Calculated properties

Co2NiPtAl4 (R-3m) / DFT (r2SCAN) / plasma frequency: 5.74 eV / rms Fermi velocity: 8.73 ×10⁵ m/s / resistivity times mean free path: 13.4 ×10⁻¹⁶ Ω m² / lowest plasma frequency: 5.54 eV / highest plasma frequency: 5.83 eV / resistivity times mean free path along best axis: 13.0 ×10⁻¹⁶ Ω m²
P2/c ScTaO4(010) on Immm Na2PtO2(011) / r²SCAN+rVV10 / work of separation: 1.21 J/m² / shortest distance across: 2.12 Å / interface dipole: 2.56 eV
Y$_4$Sb$_3$S (#65) / r²SCAN+rVV10 / permittivity at 633 nm (ε1): 8.9 / permittivity at 633 nm (ε2): 9.2
Hf4ZnN2 (P63/mmc) / DFT (r2SCAN) / formation energy: -1.2 eV/atom
AlZr$_4$InC$_2$ (#187) / hybrid DFT (HSE06) / density of states within about 0.2 eV of the Fermi level: 0.235 states/eV per atom
Pm-3m NdHg(110) on Pnma GeSe(001) / r²SCAN+rVV10 (remark: this method failed a lab check: work of separation) / work of separation: 1.28 J/m²
Mg$_2$ScTa$_3$N$_6$ (#12) / DFT (r2SCAN) / wavelength (dip in reflectance): 480 nm / reflectance (dip in reflectance): 22 %
Mg4RhPt2Au (R-3m) / DFT (r2SCAN) / colour CIELAB (L*): 83 / colour CIELAB (a*): 1 / colour CIELAB (b*): -1 / colour CIELAB (C*): 1
wolframite-type ScTaO$_4$ (#13), $\mathrm{N_{O}}$ center, on the 4g position, fractional coordinates 0.28, 0.39, 0.06 / hybrid DFT (HSE06) / transition level above valence band (0/-1): 2.17 eV / transition level below conduction band (0/-1): 3.65 eV
Sc$_2$Pd$_5$Cu (#55) / DFT (r2SCAN) / colour CIELAB (L*): 82 / colour CIELAB (a*): -1 / colour CIELAB (b*): -6 / colour CIELAB (C*): 6
film of trigonal Ac$_2$O$_3$(01$\bar{1}$1) on monoclinic As$_2$Te$_3$(001) / r²SCAN+rVV10 / work of separation: 0.453 J/m² / shortest distance across: 2.86 Å / interface dipole: -0.550 eV
Ca$_2$RhIn$_8$ (#123) / DFT (r2SCAN) / absorption of a small sphere in water (400 to 700 nm): 14 μm²/μm³ / absorption of a small sphere in water (700 to 1350 nm): 2.8 μm²/μm³
ScInN2 (P4/nmm) / DFT (LDA) / calculated band gap: 0.4 eV
ordered Hf$_{0.5}$Zr$_{0.5}$Si (#31) / DFT (r2SCAN) / interband ε2 (3 eV): 15 / interband ε2 (5 eV): 12
Ca$_3$PdGa$_3$Ge$_2$ (#157), $\mathrm{Si_{Ge}}$ center, site fraction 1/6 / SOGGA / density of states within about 0.4 eV of the Fermi level: 0.342 states/eV per atom
BaCu$_2$Te$_2$ (#70) / r²SCAN+rVV10 / formation energy: -0.8 eV/atom
MnNb$_2$Se$_4$(40$\bar{1}$) surface (#12), top layer half a plane of Se, then half a plane of Mn, half a plane of Nb, half a plane of Se, half a plane of Se, half a plane of Nb, Se, half a plane of Mn, half a plane of Se and Nb / DFT (r2SCAN) / moment within spheres of topmost atoms (Mn): 4.13 μB
YNi$_3$B$_2$ (#191) / DFT (r2SCAN) / mean Bader basin volume (Y): 13.2 Å³ / mean Bader basin volume (Ni): 11.7 Å³ / mean Bader basin volume (B): 9.0 Å³
FeIr4 (I4/m) / hybrid DFT (HSE06) (remark: not the ground state) / magnetic moment: 0.8 μB/atom
Tl$_2$SiS$_3$ (#2), free holes / r²SCAN + spin-orbit coupling / Seebeck coefficient at 600 K (doping 1e+18 per cm³): 683 μV/K / Seebeck coefficient at 600 K (doping 1e+19 per cm³): 485 μV/K / Seebeck coefficient at 600 K (doping 1e+20 per cm³): 288 μV/K / Seebeck coefficient at 600 K (doping 1e+21 per cm³): 108 μV/K
Sr$_2$Cu$_2$TeO$_6$Br$_2$ (#14), 600 K / DFT (r2SCAN) / median speed (heat carriers along the best direction): 1.6 km/s / median lifetime (heat carriers along the best direction): 0.89 ps
Pb$_4$MgSe$_5$ (#166) / hybrid DFT (HSE06) / calculated band gap: 0.7 eV
BaNiRhSn$_2$ (#119) / DFT (r2SCAN) / states at Fermi level with spin-orbit coupling: 0.70 per eV per atom
ZrRuI$_6$ (#157), neutral $\mathrm{Ru_{i}}$ center, supercell size: 24 atoms / hybrid DFT (HSE06) / calculated widest gap near the Fermi level: 1.500 eV / calculated gap between filled and empty levels: 1.500 eV